DFT-r2SCAN run on TmRbO2 in R-3m, rhombohedral (remark: other calculations of this phase find no net moment) finished: net magnetic moment per f.u. = 2.0 Bohr magnetons
DFT-HSE06 run on RbCsI2 in R-3m, rhombohedral finished: net magnetic moment = 0.00 μB/formula unit